Crystal, Space group, Functional, Result
FePCl8, Pbcm, r2SCAN+U+rVV10, unit cell volume (Z = 4) 1108 Å³
Li2HgSn2F12, Cmm2, r2SCAN+rVV10, unit cell volume 444.7 Å³; number of formula units Z 2; volume per atom 13.08 Å³
CdPbS2, C2/m, r2SCAN, unit cell volume 563.1 Å³; number of formula units Z 6; volume per atom 23.46 Å³
LaNiO2, P4/mmm, r2SCAN, unit cell volume 52.56 Å³; number of formula units Z 1
PbO, P213, PBEsol, unit cell volume (8 atoms) 152.1 Å³; volume per atom 19.01 Å³
Ag2AuGe2Si3P6, Cm, r2SCAN, unit cell volume 1060 Å³; number of formula units Z 4
AlGe2N3, Cc, r2SCAN, unit cell volume (Z = 4) 296.4 Å³
NbPtSi, P63mc, PBEsol, unit cell volume 91.22 Å³; number of formula units Z 2
As3Sb, Pm, PBEsol, unit cell volume 93.19 Å³; number of atoms in the cell 4
B2O2NH, Cc, HSE06, unit cell volume (24 atoms) 152.6 Å³
Ge2SeS, Pmn21, rev-vdW-DF2, unit cell volume 175.2 Å³; number of formula units Z 2; volume per atom 21.90 Å³
InGaAlAs3, P3m1, PBE+D4, unit cell volume 148.6 Å³; number of atoms in the cell 6; volume per atom 24.76 Å³
AgZnGaSe3, C222, r2SCAN+rVV10, unit cell volume (Z = 4) 570.5 Å³
Pb2HgSe2Te, P-3m1, r2SCAN, unit cell volume (Z = 1) 174.2 Å³
Ca2Al3, Immm, SOGGA, unit cell volume (Z = 2) 239.3 Å³
CsRbKSnBS5, P-1, r2SCAN+rVV10, unit cell volume (Z = 2) 576.2 Å³
Ta3NbW2C6, P-62m, PBEsol, unit cell volume 131.3 Å³; number of formula units Z 1; volume per atom 10.94 Å³
BaB2PbO6, R-3, PBEsol, unit cell volume (hexagonal axes) 409.1 Å³; number of atoms in the cell 30
Na2SrMgBi2, P-4m2, LDA, unit cell volume (6 atoms) 194.8 Å³; volume per atom 32.46 Å³
CsCd2I5, P21/m, r2SCAN+rVV10, unit cell volume (Z = 2) 688.2 Å³; volume per atom 43.01 Å³
Na2Nb2O5F2, I41md, r2SCAN, unit cell volume 578.2 Å³; number of formula units Z 4; volume per atom 13.14 Å³
TlHg2MoF6, Immm, r2SCAN+U, unit cell volume 428.8 Å³; number of atoms in the cell 20; volume per atom 21.44 Å³
Pd4AgHg3, P4/mmm, r2SCAN, unit cell volume (8 atoms) 137.2 Å³
Al3B3N5Sb, Cm, rev-vdW-DF2, unit cell volume 357.0 Å³; number of formula units Z 2; volume per atom 14.88 Å³
TlInSeI6, I-4, TM, unit cell volume 662.8 Å³; number of formula units Z 2
SrBe4SnO7, P63mc, r2SCAN+rVV10, unit cell volume (Z = 2) 236.9 Å³
laitakarite (Bi4Se3), R-3m, rVV10, unit cell volume (hexagonal axes) 669.5 Å³; number of formula units Z 3
Na5Co7F24, P-1, r2SCAN+U, unit cell volume 441.7 Å³; number of atoms in the cell 36
Zn3ZrO5, Pc, r2SCAN, unit cell volume 835.9 Å³; number of atoms in the cell 72
wurtzite InAs, P63mc, PBEsol+D3(BJ), unit cell volume (Z = 2) 109.1 Å³; volume per atom 27.27 Å³
Pd2Zn2In, P4/mbm, r2SCAN, unit cell volume (10 atoms) 161.0 Å³
ZrTiS4, P-4m2, r2SCAN, unit cell volume 117.5 Å³; number of formula units Z 1